DFT results

Task: estimate the vdW-DF-C09 result for CrNbO4 (chromium orthoniobate) [I-4m2].
Answer: unit cell volume 142.0 Å³, number of formula units Z 2 and volume per atom 11.83 Å³

Q: What does SevenNet-0 (machine-learned potential) give for Ni2Bi [Fd-3m]?
A: The cell volume V is 379.1 Å³ and the number of formula units Z is 8.

Q: What does r²SCAN+rVV10 give for ScTaGe [P4/nmm]?
A: The unit cell volume is 112.7 Å³, the number of formula units Z is 2 and the volume per atom is 18.78 Å³.

Task: estimate the PBEsol result for Hg4TeSe3 [P-43m].
Answer: volume of the conventional unit cell (8 atoms) 242.8 Å³

Q: What does r2SCAN give for Ta3AlC2 [P63/mmc]?
A: The cell volume V (Z = 2) is 158.3 Å³.

Q: What does PET-OMat-S+D3(BJ) (machine-learned potential) give for AuCuI2 [P3m1]?
A: The volume of the unit cell (Z = 1) is 118.0 Å³.

Task: estimate the r²SCAN+rVV10 result for CaS2Sr [P63/mmc].
Answer: cell volume V 199.6 Å³ and number of formula units Z 2

Q: What does r2SCAN give for Cd6Hg2Se5Te3 [P3m1]?
A: The volume of the conventional unit cell is 501.2 Å³ and the number of formula units Z is 1.